Calculated properties

crystal  symmetry  functional  density of states at the Fermi level [per eV per atom]
Nb$_6$W$_5$Fe  Immm, no. 71  r²SCAN  0.53
Sc6PtCu2  Immm  r²SCAN  0.85
skutterudite LaOs$_4$As$_{12}$  -  r²SCAN  0.53
Sc6AsSe5  C2/m  r²SCAN  0.49
ordered Ba$_{0.2}$Sr$_{0.8}$FeO$_3$  P4/mmm, no. 123  r²SCAN+U  0.11
tetragonal LaPt$_2$Ge$_2$  -  r²SCAN  0.53
C40 TaSi$_2$  -  r²SCAN  0.31
Fe2Ni5Pd5  C2/m  r²SCAN  0.65
PtAl$_3$  Cmcm, no. 63  r²SCAN  0.27
Sc$_2$Ag  Pnma, no. 62  r²SCAN  0.72
La$_5$PtZn$_2$  Pbam, no. 55  r²SCAN  0.90
ordered Hf$_2$Te$_{2.5}$S$_{0.5}$  C2/m, no. 12  r²SCAN+rVV10  0.28